compound  space group  theory  result
SnPbSTe  R3m  LDA  volume of the unit cell (hexagonal axes) 327.6 Å³; number of formula units Z 3; volume per atom 27.30 Å³
Hf3TiN4  I4/mmm  PBE  volume of the unit cell 179.8 Å³; number of formula units Z 2
LiMnIr6  Fm-3m  r2SCAN  volume of the unit cell (Z = 4) 437.8 Å³
W2TaNbC4  Pmmm  PBEsol  volume of the unit cell 84.71 Å³; number of formula units Z 1
RuFe2Ni  P4/mmm  MACE-MPA-0 (machine-learned potential)  volume of the unit cell 49.20 Å³; number of formula units Z 1; volume per atom 12.30 Å³
BaCaSb4O12  P-31m  MACE-MPA-0+D3(BJ) (machine-learned potential)  volume of the unit cell 265.5 Å³; number of formula units Z 1; volume per atom 14.75 Å³
Li2CaSnGeTe4  Cm  r2SCANh  volume of the unit cell 512.3 Å³; number of formula units Z 2
MgTa2S4  Pnnm  HSE06  volume of the unit cell 248.6 Å³; number of atoms in the cell 14
sulvanite-type Cu3TaSe4  -  HSE06  volume of the unit cell (8 atoms) 190.0 Å³
SiGe5N8  Pm  PET-OMat-S (machine-learned potential)  volume of the unit cell (14 atoms) 172.7 Å³
Mg2In5  C2/c  r2SCAN  volume of the unit cell (Z = 4) 685.2 Å³; volume per atom 24.47 Å³
KMnVO4  P-3  r2SCAN+U  volume of the unit cell 226.9 Å³; number of formula units Z 2